Formula; Space group; Theory; Result
orthorhombic Al1 Ge2 Sc3; Immm, orthorhombic; r²SCAN; "interband ε2 (3 eV) 14; interband ε2 (5 eV) 10"
tetragonal C1 La2 Mg1 Y1; P4/mmm, tetragonal; r²SCAN; "interband ε2 (0.5 eV) 44; interband ε2 (0.75 eV) 34; interband ε2 (1 eV) 22; interband ε2 (1.25 eV) 14; interband ε2 (1.5 eV) 12; interband ε2 (2 eV) 17"